Computed values

According to r2SCAN+D3(BJ), Sn5SiAs6 (Cm) has a cell volume V (Z = 2) of 649.9 Å³.
At the r2SCAN meta-GGA level, LaPtSi2 (Cmcm) shows a cell volume of 315.0 Å³ and a number of atoms in the cell of 16.
At the r2SCAN meta-GGA level, Mg2InSbN4 (Pmn21) shows a volume of the conventional unit cell (Z = 2) of 222.7 Å³.
At the DFT (PBEsol) level, AgTlTe2 (I-42d) shows a volume of the conventional unit cell (16 atoms) of 545.8 Å³.
According to r2SCAN meta-GGA, LaRu2P2 (I4/mmm) has a unit cell volume of 177.7 Å³ and a number of atoms in the cell of 10.
At the DFT-LDA level, MgSnGe2O4 (I4mm) shows a volume of the conventional unit cell of 236.1 Å³, a number of atoms in the cell of 16 and a volume per atom of 14.76 Å³.
At the PET-OMat-S (machine-learned potential) level, RuPd2NiGe2 (P42/nmc) shows a unit cell volume (12 atoms) of 176.6 Å³.
According to DFT (PBEsol), UCo2 (Fd-3m) has a conventional cell volume of 316.5 Å³ and a number of atoms in the cell of 24.
At the DFT (PBE) level, L12 AuAg3 shows a conventional cell volume of 70.90 Å³ and a number of formula units Z of 1.
According to GFN1-xTB (tight binding), InGa3N3As (Cm) has a unit-cell volume (16 atoms) of 256.6 Å³.
At the r2SCAN+rVV10 level, ReTe2 (P-1) shows a volume of the unit cell of 313.2 Å³, a number of formula units Z of 4 and a volume per atom of 26.10 Å³.
At the PBE+D3(BJ) level, GaSbSe2Te (R3m) shows a volume of the unit cell (hexagonal axes) of 380.7 Å³ and a number of atoms in the cell of 15.